PBEsol gives orthorhombic V2Ru2Co3Pt intermetallic (space group Fmmm) a B0 of 288 GPa.
r2SCAN gives tetragonal calcium rhodium zinc germanide CaRhZnGe2 (space group I-4m2) a B0 of 92 GPa.
PET-OMAD-S (machine-learned potential) gives hexagonal gold germanide Au2Ge3 (space group P63/mmc) a B0 of 96 GPa.
r2SCAN predicts that tetragonal La2Rh3IrGa4 intermetallic (space group P-4m2) has a B0 of 129 GPa.